Computed values

compound; symmetry; system; method; remark; specific surface energy [J/m2]
(010) AsS2 surface; No. 4; -; r²SCAN+rVV10; -; 0.21
(131) β-FeP4 surface; -; no spin; r2SCAN meta-GGA; -; 1.09
ScWC2; P63/mmc; (10-13) surface; r2SCAN meta-GGA; -; 2.26
(10-14) ordered Ga0.5Al0.5F3 surface; No. 148; -; r2SCAN meta-GGA; -; 1.04
(100) Cu2ZrSe3 surface; No. 12; -; r2SCAN meta-GGA; -; 0.31
(114) LaMn2Ge2H surface; No. 107; -; r2SCAN meta-GGA; -; 0.93
(11-20) PdNiF2 surface; No. 166; 7.1 Å film; DFT (PBEsol); -; 0.65
K2C2; I41/acd; (112) surface; r2SCAN meta-GGA; -; 0.21
(10-14) Sc2CS surface; No. 166; -; r2SCAN meta-GGA; -; 0.97
(010) CeSi surface; No. 62; 5.8 Å film; MACE-MPA-0 (machine-learned potential); -; 1.00
(21-30) MgAu2Ga surface; No. 194; -; r²SCAN+rVV10; -; 1.28
(21-34) La3ErO6 surface; No. 148; -; r2SCAN meta-GGA; -; 1.00
Na3HgBi; R3m; (01-12) surface; r²SCAN+rVV10; may be polar; 0.40
(111) W4Te11SeO48 surface; No. 2; -; r2SCAN meta-GGA; may be polar; 1.34
CdGa2SnP4; I-4; (100) surface; r²SCAN+rVV10; -; 0.97
MgMn(CO3)2; R-3; (01-12) surface, ending in half a plane of C2O2 over 2 O; r²SCAN+U; -; 0.81
(121) VAu4 surface; No. 87; outermost layer VAu4, subsurface VAu4; r2SCAN meta-GGA; -; 1.08
(107) YBr2 surface; No. 139; -; r²SCAN+rVV10; -; 0.30
HoCuS2; Pnma; (100) surface; r2SCAN meta-GGA; -; 0.65
(010) IrTa7Nb7ReO40 surface; No. 1; -; r2SCAN meta-GGA; may be polar; 0.86
(10-1) Ti4Ta2C5 surface; No. 12; -; r2SCAN meta-GGA; -; 2.13
(001) RbAg2AsS4 surface; No. 23; -; r²SCAN+rVV10; -; 0.33
(101) Bi3InSn2Se8 surface; No. 12; -; r²SCAN+rVV10; -; 0.43
(100) Ba2Au surface; No. 140; 15.7 Å film; DFT (PBEsol); -; 0.32
(0001) 1T-GeTe2 surface; -; -; r²SCAN+rVV10; -; 0.19
(11-22) BaNb2O6 surface; No. 162; -; r2SCAN meta-GGA; -; 0.62
(001) inverse spinel CuGa2O4 surface; No. 74; outermost layer a half-occupied layer of Ga, subsurface 2 O; r2SCAN meta-GGA; -; 1.17
Sr5Ni2Pd11; R-3m; (01-12) surface; r2SCAN meta-GGA; -; 1.14
(100) ZrNbN surface; No. 129; 8.2 Å film; SevenNet-0 (machine-learned potential); -; 1.71
Ni2ZnSi2; P-3m1; (10-10) surface, no spin; r2SCAN meta-GGA; -; 1.46
(110) La2Zr2O7 pyrochlore surface; -; -; r2SCAN meta-GGA; -; 1.34
(10-10) Hf3IrCu2Al3 surface; No. 189; outermost layer Hf, subsurface Cu; r2SCAN meta-GGA; -; 2.28